Calculated properties

F5 O1 Sn2 in P1̄, spin-unpolarized; r2SCAN+rVV10; theoretical minimum vertical gap between the valence and conduction bands 3.06 eV
Co1 Np3 O12 Rb2 in R3̄m; r2SCAN; electron DOS mass m_de 28 mₑ; effective DOS N_c (T = 300 K) 3.6e+21 cm^-3; ΔE to next CB (same spin) 0.48 eV; energy distance to the bottom of the conduction band of opposite spin 0.03 eV; m_h 40 mₑ; valence-band density-of-states effective mass 20 mₑ
Au4 Hf2 Sn4 Zr1 in I4̄2m; r2SCAN; electric field gradient asymmetry η at the hafnium nucleus 0.00; electric field gradient V_zz at Zr -0.46 ×10²¹ V/m²; electric field gradient asymmetry η at the zirconium nucleus 0.00
Cu4 Sc1 V1 Zn2 in P4/mmm; r2SCAN; d ln μ/d ln V of the magnetic moment μ 2.35; bulk modulus −V(∂P/∂V) 123 GPa
Ag1 Au1 Sb2 Sr2 in P6̄m2; r2SCAN+rVV10; 4d-projected electron count per Ag site in the occupied bands 9.9; normalized first moment of the occupied Ag 4d projected density of states about E_F -5.55 eV; 5d-projected electron count per Au site in the occupied bands 9.8; normalized first moment of the occupied Au 5d projected density of states about E_F -5.27 eV; 5s-projected electron count per Sb site in the occupied bands 1.7; normalized first moment of the occupied Sb 5s projected density of states about E_F -9.99 eV
Sr3Ca5Mn7TiO24 in Cm; r2SCAN+U shifted to the HSE06 gap; refractive index in the long-wavelength limit 2.53; optical permittivity ε_opt 6.41; index of refraction n for 589 nm light 2.84; birefringence Δn at long wavelengths 0.018; birefringence (λ = 589 nm) 0.047; threshold energy for direct absorption of 1 per micrometer 2.50 eV
Er3 Nd1 S6 in P2₁/m, terbium-for-neodymium substitution; r2SCAN with HSE06 band edges; zero-phonon line energy E_ZPL for capture of an electron by the defect with charge +2 1.47 eV
Ruddlesden-Popper Ba₂ZrO₄ in I4/mmm, fluorine-for-oxygen substitution, Wyck. 4e, frac. coords [0, 0, 0.16]; r2SCAN with HSE06 band edges (remark: further charges may be stable); (+1/0) donor level above the valence band 4.60 eV; (+1/0) donor level below the conduction band 0.01 eV
LaFe2Ge2 in I4/mmm; r2SCAN; mass per unit volume 7.18 g/cc
Na1 Sb1 in P2₁/c; revPBE; theoretical energy band gap 0.42 eV; vs observed: band gap 0.82 eV
TaVGa in Imma; r2SCAN; first-neighbor distance r(V–V) 2.48 Å; NN V–Ga separation 2.53 Å; NN Ta–Ga separation 2.92 Å
Hg2 I1 Rb1 Se2 in Cmcm; r2SCAN+rVV10; 4p-projected electron count per Rb site in the occupied bands 6.0; centroid of the occupied Rb 4p PDOS (E_VBM = 0) -9.79 eV; 5d-projected electron count per Hg site in the occupied bands 9.9; centroid of the occupied Hg 5d PDOS (E_VBM = 0) -6.24 eV; 4p-projected electron count per Se site in the occupied bands 4.9; 5p-projected electron count per I site in the occupied bands 5.8
Au1 Rh5 Se8 in F4̄3m; r2SCAN; magnetic moment per atom 0.00 μB/atom
C₁₅H₁₄ClCuN₃O₆ in P1̄; r2SCAN+rVV10; formation energy relative to the convex hull 374 meV per atom; cohesive energy 4.85 eV atom⁻¹; mass per unit volume 1.83 g/cc
P4/nmm PrOBr(001) on Fdd2 Sr3As4(110); r2SCAN+rVV10; ideal work of separation (W_sep) 0.41 J/m2; minimum interfacial distance 3.05 Å; interfacial dipole 0.60 eV
NaCm(CO3)2 in Pmc21; r2SCAN; NN C–O separation 1.28 Å; NN Na–O separation 2.29 Å; shortest Cm–O bond length 2.45 Å
Ni2 Sc6 Si1 in Immm; r2SCAN; Sc 3d projected DOS at the Fermi level (states/eV per Sc atom) 0.73; Ni 3d projected DOS at the Fermi level (states/eV per Ni atom) 0.27; Si 3p projected DOS at the Fermi level (states/eV per Si atom) 0.12
Cl6 Hg1 Rb1 Sc1 in P3̄1c; r2SCAN+rVV10; heat of formation -1.90 eV atom⁻¹
As1 Pd2 Sn1 Sr1 in P4/nmm; r2SCAN; theoretical SOC-corrected band gap 0.00 eV
B2 Ba1 Hf1 O6 in R3̄; r2SCAN; modulus of rigidity (G) 42.9 GPa; modulus of elasticity in tension 113 GPa; transverse contraction ratio 0.31; mass per unit volume 5.53 g/cc; bulk modulus −V(∂P/∂V) 85.5 GPa; universal anisotropy factor A_U 3.6
wurtzite ZnO in P6₃mc, molybdenum-for-zinc substitution; r2SCAN with HSE06 band edges (remark: further charges may be stable); (+4/+3) transition level above the valence band 0.73 eV; (+4/+3) transition level below the conduction band 1.80 eV; (+3/+2) triple donor level above the valence band 1.06 eV; (+3/+2) triple donor level below the conduction band 1.46 eV
C₉H₇FN₂O in P2₁2₁2₁; r2SCAN+rVV10; effective electron mass in the a direction 4.5 mₑ; effective mass of electrons along the crystallographic b axis 21 mₑ
As1 Cu1 Ga2 Te2 in I4̄m2, neodymium-for-copper substitution, optimal growth conditions for forming the defect; r2SCAN+rVV10 with HSE06 band edges (remark: further charges may be stable); formation energy (charge +2, Fermi level at VBM) 2.07 eV; formation energy (charge +1, Fermi level at VBM) 2.67 eV; formation energy (charge 0, Fermi level at VBM) 3.33 eV
La3 O6 Y1 in Ia3̄; r2SCAN; mean La Bader volume 20.0 Å3; mean Y Bader volume 13.5 Å3; mean O Bader volume 17.0 Å3